When ZnBa (space group Pm$\bar{3}$m, no. 221) is calculated with PBEsol+SOC, the cell volume is 63.90 Å³, the number of formula units Z is 1 and the volume per atom is 31.95 Å³. When perovskite HfSrS$_{3}$ (space group Pnma, no. 62) is calculated with r2SCAN, the cell volume (20 atoms) is 465.6 Å³ and the volume per atom is 23.28 Å³. When PdCoLiF$_{6}$ (space group R3, no. 146) is calculated with r2SCAN+U, the cell volume (hexagonal axes, Z = 3) is 326.7 Å³. We ran r2SCAN on AgBa$_{2}$LiO$_{4}$ (space group P4/mmm, no. 123) and found that its cell volume (Z = 1) is 127.8 Å³. When Ca$_{2}$Sb$_{2}$O$_{2}$Se$_{3}$ (space group C2/m, no. 12) is calculated with LDA, the cell volume (Z = 2) is 373.8 Å³. We ran OFR2 on PtCoTi$_{2}$Si$_{2}$ (space group R3m, no. 160) and found that its cell volume (hexagonal axes, 18 atoms) is 281.7 Å³. We ran MACE-MPA-0+D3(BJ) (machine-learned potential) on rhombohedral CdHfCl6 (space group #146) and found that its cell volume (hexagonal axes, 24 atoms) is 647.9 Å³. We ran vdW-DF-C09 on In$_{2}$O$_{3}$ (space group P3$_{1}$21, no. 152) and found that its cell volume (15 atoms) is 187.7 Å³. We ran r2SCAN on RbAl(CN2)2 (space group I4/mcm) and found that its cell volume is 532.2 Å³, its number of formula units Z is 4 and its volume per atom is 16.63 Å³. When cubic perovskite NbKO$_{3}$ is calculated with WC, the cell volume is 63.05 Å³, the number of formula units Z is 1 and the volume per atom is 12.61 Å³. We ran PBEsol on CoLaBN (space group P4/nmm, no. 129) and found that its cell volume (Z = 2) is 99.65 Å³ and its volume per atom is 12.46 Å³. We ran GFN1-xTB (tight binding) on Ge$_{9}$Si (space group Imm2, no. 44) and found that its cell volume is 482.3 Å³ and its number of formula units Z is 2. When ZrGeO$_{4}$ (space group I$\bar{4}$m2, no. 119) is calculated with rigid-ion Morse (force field) (remark: doubtful: it relaxed to a cell whose proportions differ from the given one's by over 8%), the cell volume is 147.9 Å³ and the number of formula units Z is 2. We ran r2SCAN+U on CrLaSbO$_{6}$ (space group C2/c, no. 15) and found that its cell volume is 480.2 Å³ and its number of formula units Z is 4. When MoO$_{3}$ (space group P6$_{3}$, no. 173) is calculated with HSE06, the cell volume (8 atoms) is 98.27 Å³. We ran r2SCAN+D3(BJ) on BiNO$_{2}$F$_{6}$ (space group Cmmm, no. 65) and found that its cell volume (Z = 2) is 279.6 Å³. When ordered Ba$_{0.5}$Ca$_{0.5}$NiSi (space group P4mm, no. 99) is calculated with r2SCAN+rVV10, the cell volume is 136.1 Å³ and the number of atoms in the cell is 6. When cubic Rb2KInCl6 (space group #225) is calculated with r2SCAN+rVV10, the cell volume (40 atoms) is 1253 Å³. When pyrite-type SiO2 (space group Pa-3) is calculated with LDA, the cell volume (12 atoms) is 86.46 Å³. When Be$_{5}$Zr (space group P6/mmm, no. 191) is calculated with r2SCAN, the cell volume (6 atoms) is 62.40 Å³. We ran PBEsol on Sc$_{6}$SiSe$_{3}$S$_{2}$ (space group C2/m, no. 12) and found that its cell volume is 451.9 Å³ and its number of atoms in the cell is 24. We ran HSE06 on VMnF$_{6}$ (space group R$\bar{3}$, no. 148) (remark: doubtful: it relaxed to a cell whose proportions differ from the given one's by over 8%) and found that its cell volume (hexagonal axes) is 361.5 Å³ and its number of atoms in the cell is 24. We ran PET-OMAD-S (machine-learned potential) on CdSb (space group Pbca, no. 61) and found that its cell volume (Z = 8) is 452.7 Å³ and its volume per atom is 28.29 Å³. When NiPtGeSi (space group P2$_{1}$/m, no. 11) is calculated with PBEsol, the cell volume is 112.7 Å³ and the number of formula units Z is 2. We ran PBEsol on Al$_{2}$V$_{4}$CO (space group P$\bar{3}$m1, no. 164) and found that its cell volume (8 atoms) is 91.53 Å³ and its volume per atom is 11.44 Å³. We ran r2SCAN on TaTe$_{3}$Se (space group Ama2, no. 40) and found that its cell volume (Z = 4) is 568.1 Å³ and its volume per atom is 28.40 Å³. We ran SevenNet-l3i5 (machine-learned potential) on Ir$_{3}$Nb (space group Pm$\bar{3}$m, no. 221) and found that its cell volume (4 atoms) is 60.77 Å³. When In$_{2}$Sr (space group Imma, no. 74) is calculated with SevenNet-0 (machine-learned potential), the cell volume (12 atoms) is 367.4 Å³. When NiAg4Sn (space group C2/m) is calculated with r2SCAN+rVV10, the cell volume is 200.4 Å³, the number of atoms in the cell is 12 and the volume per atom is 16.70 Å³. When MoPt2-type Pt$_{2}$V (space group Immm, no. 71) is calculated with mBEEF, the cell volume is 83.74 Å³, the number of atoms in the cell is 6 and the volume per atom is 13.96 Å³. We ran PBE+U on Fe$_{2}$Mg$_{2}$SiO$_{7}$ (space group P$\bar{4}$2$_{1}$m, no. 113) and found that its cell volume is 308.6 Å³, its number of atoms in the cell is 24 and its volume per atom is 12.86 Å³. We ran PBEsol on ScSbGa$_{2}$YN$_{5}$ (space group Imm2, no. 44) and found that its cell volume is 288.4 Å³, its number of formula units Z is 2 and its volume per atom is 14.42 Å³.